First-principles data

ScZrFeRu (space group F-43m) by r²SCAN => B 154 GPa
O5 P1 Sb1 (space group C2/c) by r²SCAN => B 97.7 GPa
ScPd4Zn5 (space group P4/mmm) by r²SCAN => B 133 GPa
jalpaite Ag3CuS2 by r²SCAN => B 33.7 GPa
Zr5Sb3 (space group P63/mcm) by r²SCAN => B 111 GPa
As1 P3 (space group Cm) by r2SCAN+rVV10 => B 16.5 GPa
Bi6 Ga1 Nb3 O18 (space group P1) by r²SCAN => B 75.1 GPa
BaSbSe2F (space group P4/nmm) by r2SCAN+rVV10 => B 48.3 GPa